Calculated properties

Heusler Co2MnSb was studied in DFT-r2SCAN, where its mean Bader basin volume (Co) equals 12.3 Å³, its mean Bader basin volume (Mn) equals 10.8 Å³ and its mean Bader basin volume (Sb) equals 17.8 Å³.

Within r2SCAN+rVV10, P42/mnm MoO2(101) on R-3m GeSb2Te4(0001) (remark: this method failed a lab check: work of separation) is found to have a work of separation of 0.68 J/m².